Computed values

- TiN(100) (Fm-3m)/Ba5Sb4(100) (Cmce): r2SCAN+rVV10 with HSE06 band edges (remark: this method failed a lab check: a barrier's change between two metals on one substrate) Ec − EF at the interface 0.200 eV, EF − Ev at the interface 0.514 eV
- tetragonal DyTiGe (space group P4/nmm), isolated Ni impurity: r²SCAN (remark: it replaces Ge; with a chemical potential of -2.39 eV for the replaced atom) ΔH_sol (elemental solute reference) -0.24 eV